| Compound | Symmetry | System | Theory | Atomic volume [Å³/atom] |
|---|---|---|---|---|
| MoWV4 | F-43m | - | OFR2 | 14.0 |
| Ba2PuHfN4 | P4mm | - | r²SCAN | 19.1 |
| PdNi2Ge4 | R-3m | +3% biaxial strain in the (0001) plane | GGA-PBEsol | 15.7 |
| Sc2Pt2Ge3 | Cmcm | - | GGA-PBEsol | 17.4 |
| CoNiIn12 | I4/mmm | -0.75% biaxial strain in the (110) plane | r²SCAN | 22.9 |
| Cs2Pa3IrO12 | C2/m | - | r²SCAN | 19.4 |
| Hf3AlP | Cmcm | - | MACE-MPA-0 (machine-learned potential) | 19.6 |
| CdHg2SSe2 | Cmc2_1 | - | PET-OMat-S (machine-learned potential) | 29.2 |
| LuPd4In | F-43m | - | HSE | 17.7 |
| SrIn5 | P6/mmm | - | PET-OMAD-S (machine-learned potential) | 26.6 |
| Sr4Ti4O11 | Amm2 | - | r²SCAN+U | 12.7 |
| Li4AgCu | Amm2 | - | GGA-PBEsol | 14.8 |
| Zr2CoZn | P4/mmm | - | r²SCAN | 17.5 |
| TlPmGeCl6 | P-31c | - | r²SCAN+rVV10 | 31.1 |
| inverse spinel nickel cobaltite | Imma | - | r²SCAN+U | 9.7 |
| Sr4Ca4Co5Fe3O24 | P1 | - | r²SCAN+U | 11.1 |